Simulation summary

Formula; Symmetry; Method; M_tot (excl. 4f) [μB per formula unit]
NdCrOSe2; C2/m; DFT-r2SCAN; 0.00